tetragonal La2CdO2Se2 (P4_2/nmc)
functional: hybrid DFT (HSE06)
computed band gap: 3.10 eV
experimental value: band gap = 3.3 eV (tetragonal, approximate)

rhombohedral Li2MnGeCl6 (R3)
functional: r2SCAN+U
field gradient Vzz (Mn): 0.24 ×10²¹ V/m²
field gradient's asymmetry (Mn): 0.00
quadrupole coupling size (Mn): 1.95 MHz
highest NQR line (Mn): 0.585 MHz
field gradient Vzz (Ge): 0.37 ×10²¹ V/m²
field gradient's asymmetry (Ge): 0.09

YH2(111)/TiSi(001) junction
functional: r2SCAN+rVV10
work of separation: 2.31 J/m²
shortest distance across: 1.89 Å
contact potential: -1.09 eV

Cd6MgTe7 (R3m)
functional: DFT (r2SCAN)
hole mass (harmonic mean over directions): 0.271 m_e